Calculated properties

PET-OMAD-S (machine-learned potential) run on zinc-blende SnGe finished: cell volume (8 atoms) = 228.1 Å³, volume per atom = 28.51 Å³
DFT-PBEsol run on Ni2GeSi [P21, no. 4] finished: cell volume = 95.40 Å³, number of formula units Z = 2
PBE+D3 run on Sn2GeSi [P-4m2] finished: cell volume (4 atoms) = 115.1 Å³
DFT-r2SCAN run on Al2Cu2Te3S [C2, no. 5] finished: cell volume (16 atoms) = 396.8 Å³
AM05 run on GaAlO3 [R3c] finished: cell volume (hexagonal axes) = 273.4 Å³, number of atoms in the cell = 30
DFT-r2SCAN run on Ga-Sn compound Ga3Sn [Cm, no. 8] finished: cell volume = 176.5 Å³, number of formula units Z = 2
DFT-r2SCAN run on gallium vanadium oxide (Ga3VO7) [R3m, no. 160] finished: cell volume (hexagonal axes) = 391.7 Å³, number of formula units Z = 3
PET-OMat-S+D3(BJ) (machine-learned potential) run on ZnCu2ICl3 [Cm, no. 8] finished: cell volume (Z = 2) = 325.4 Å³